Simulation summary

r²SCAN run on Si5C in I-4m2 finished: conventional cell volume (12 atoms) = 197.5 Å³, volume per atom = 16.46 Å³
BEEF-vdW run on BiTeI in P3m1 finished: cell volume V = 130.1 Å³, number of formula units Z = 1
GGA-PBEsol run on InAl3C3 in P-6m2 finished: cell volume V (7 atoms) = 94.64 Å³
GGA-PBEsol run on SnBe2GeAs4 in I-4 finished: conventional cell volume (16 atoms) = 332.9 Å³
r2SCANh run on demicheleite-(Br) (BiSBr) in Pnma finished: unit cell volume = 345.4 Å³, number of atoms in the cell = 12
DFT-LDA run on Ge in I4/mmm finished: unit cell volume (8 atoms) = 189.0 Å³, volume per atom = 23.63 Å³
r²SCAN run on Zr5Y2O13 in P1 finished: unit cell volume (20 atoms) = 240.6 Å³
GGA-PBEsol run on W2Sr2N5 in C2/m finished: unit cell volume (18 atoms) = 277.2 Å³
PET-OMat-S (machine-learned potential) run on Al3Co2Ag in P2/m finished: cell volume (Z = 1) = 81.07 Å³
r²SCAN run on Zr2GdLaO7 in Imma finished: volume of the unit cell (44 atoms) = 611.6 Å³, volume per atom = 13.90 Å³
r²SCAN run on BiNbO4 in C2/c finished: cell volume V (24 atoms) = 316.5 Å³
r²SCAN run on In2SnPd in Cmmm finished: volume of the unit cell = 201.6 Å³, number of formula units Z = 2
GGA-PBE run on Ga2Co2Mn in P-3m1 finished: conventional cell volume = 67.95 Å³, number of formula units Z = 1, volume per atom = 13.59 Å³
r²SCAN run on CuAu-I ordered InGaAs2 in P-4m2 finished: unit cell volume (4 atoms) = 102.1 Å³
PBE+U run on Mn3OF5 in C2/m finished: volume of the conventional unit cell (Z = 4) = 472.0 Å³
PET-OMat-S (machine-learned potential) run on MnFeBiSrO6 in R3 finished: volume of the conventional unit cell (hexagonal axes, 30 atoms) = 363.2 Å³
Stillinger-Weber (force field) run on Hg4Se3Te in Pmm2 finished: volume of the conventional unit cell (8 atoms) = 235.6 Å³
DFT-LDA run on Sn2H2Cl4 in P2_1/c (remark: doubtful: it relaxed to a cell whose proportions differ from the given one's by over 8%) finished: unit cell volume = 356.7 Å³, number of atoms in the cell = 16, volume per atom = 22.29 Å³
r2SCAN+U run on BaMnO2 in P3121 finished: unit cell volume (Z = 3) = 210.1 Å³
r2SCAN+rVV10 run on AlYCl6 in Cc finished: unit cell volume = 1072 Å³, number of atoms in the cell = 32
MACE-MPA-0 (machine-learned potential) run on ScAg2Al in Fm-3m finished: unit cell volume (Z = 4) = 288.8 Å³
GGA-PBEsol run on TaTiZr4N6 in Amm2 finished: unit cell volume = 267.7 Å³, number of atoms in the cell = 24
r²SCAN run on Al2NbTi2 in Pmn2_1 finished: cell volume V = 329.4 Å³, number of atoms in the cell = 20
SevenNet-l3i5 (machine-learned potential) run on ReBaO3 in P6_3/mmc (remark: doubtful: it relaxed to a cell whose proportions differ from the given one's by over 8%) finished: unit cell volume = 155.2 Å³, number of atoms in the cell = 10, volume per atom = 15.52 Å³